KNaHfS3 (C2/m) by r2SCAN shifted to the HSE06 gap → onset of direct absorption at 1 per μm 3.52 eV, calculated onset above band gap 0.34 eV, onset of direct absorption at 10 per μm 3.65 eV, direct absorption at 589 nm 0.00 per μm, efficiency of an ideal solar cell 0.5 μm thick by direct absorption 1.1 %